Computed values

| Crystal | Symmetry | Case | Functional | Remark | Result |
|---|---|---|---|---|---|
| rhombohedral CdInSbTe | R3m | Sb vacancy ($\mathrm{V_{Sb}}$) | r2SCAN+rVV10 with HSE06 band edges | further charges may be stable | transition level ε(1+/1−) measured from the VBM 0.34 eV; transition level ε(1+/1−) measured down from the CBM 0.48 eV |
| rhombohedral HgIn$_{4}$P$_{4}$S | R3m | P on the S site ($\mathrm{P_{S}}$) | DD-RSH-CAM | - | transition level ε(1+/1−) measured from the VBM 0.32 eV; transition level ε(1+/1−) measured down from the CBM 0.92 eV |
| monoclinic HfO2 | P21/c | N on O's site next to interstitial Li | HSE | N_O–Li_i(+6) may not be converged; N_O–Li_i(+5) may not be converged | transition level ε(6+/5+) measured from the VBM 0.59 eV; transition level ε(6+/5+) measured down from the CBM 5.10 eV |
| Te2O3F2 | P-1 | interstitial F | HSE | - | transition level ε(1+/1−) measured from the VBM 2.11 eV; transition level ε(1+/1−) measured down from the CBM 2.54 eV |